First-principles data

Ba2Se5Sr2Te3Ti2 (P1) by DFT (PBEsol) (remark: doubtful: the cell and its end members may not have kept one structure) -> energy of mixing from BaSrTiSe4 and BaSrTiTe4 in the P21/m structure 15.95 meV/atom